formula, space group, functional, remark, result
Sc2CCl2, R-3m, vdW-DF3-opt2, -, magnetic moment 0.00 μB per formula unit
Pd14AgSe, Amm2, r²SCAN, -, total magnetic moment 3.37 μB/formula unit
GdBi8Ge7SbTe19, Cm, r2SCAN+rVV10, the magnetic order is undecided, net magnetic moment per f.u. 7.00 Bohr magnetons
TlYO3, Ibca, r²SCAN, -, magnetic moment per formula unit 0.00 μB
Co2PtNi8, C2/m, HSE06, "doubtful: the cells may be in different spin or electronic states, so their differences needn't come from the stated change", magnetic moment 10.52 μB/formula unit
Mn2FeB4, Immm, r²SCAN, -, net moment 7.27 μB/formula unit
Mn2FeNi3, Cmmm, LDA, doubtful; another spin order may be lower, total magnetic moment 3.48 μB per formula unit
MnNiCu14, Amm2, r²SCAN, -, magnetic moment 0.00 μB per formula unit
Ca2MnInO5, P2_1, r2SCAN+U, -, magnetic moment 0.00 μB/formula unit
EuCrOsO6, P-31c, r²SCAN, -, total magnetic moment per formula unit 11.00 μB
CoPtNi2, I-4m2, LDA, -, total spin moment per formula unit 3.28 μB
CdGaAlTe4, I-4, r2SCAN+rVV10, -, magnetic moment 0.00 μB/formula unit
Tl2NiGeO6, C2/m, r2SCAN+U, -, magnetic moment per formula unit 0.00 μB
Zr4BN2, C2/m, r2SCAN+rVV10, -, total magnetic moment per formula unit 0.00 μB
Y4B3C4, P-1, r2SCAN+rVV10, -, magnetic moment per formula unit 0.00 μB
gamma-TiAl, -, r²SCAN, the magnetic order is undecided, total spin moment per formula unit 0.00 μB
Li3Ce3PaS8, R-3m, r²SCAN, -, net magnetic moment per f.u. 4.00 Bohr magnetons
NaLuW2O8, C2/c, HSE06, -, total magnetic moment per formula unit 0.00 μB
Mn2Ru2PdPt5Ni6, Fmm2, r²SCAN, another spin order may be lower, magnetic moment per formula unit 19.72 μB
InGe3Te4, R-3m, r²SCAN, -, total magnetic moment 0.00 μB per formula unit
Fe2PtB2, P4/mbm, PBEsol+SOC, another spin order may be lower, total magnetic moment 3.80 μB per formula unit
Mn4SiSe2, I4/mmm, r²SCAN, -, magnetic moment 0.00 μB per formula unit
SrCrSi, P4/nmm, r²SCAN, -, net moment per formula unit 0.00 μB
H2V2O5, C2/m, r²SCAN, -, net magnetic moment 2.00 μB per formula unit
NaAgAu2, P4/mmm, r²SCAN, -, net moment 0.00 μB/formula unit
B1 PbS, -, r2SCAN+rVV10, -, net moment per formula unit 0.00 μB
CsFeVO4, I-4, r²SCAN, -, net magnetisation 4.00 μB per formula unit
B2 HfRu, Pm-3m, MS2, -, total magnetic moment 0.00 μB per formula unit
AgGeS, P-3m1, HSEsol, -, total spin moment per formula unit 0.00 μB
V7In, I4/mmm, r²SCAN, -, net magnetic moment 0.00 μB/formula unit
La5Bi3O8Se4, Amm2, HSE06, -, total magnetic moment 0.00 μB/formula unit
Ni5CuGe2, P4/mmm, r²SCAN, -, net moment per formula unit 0.00 μB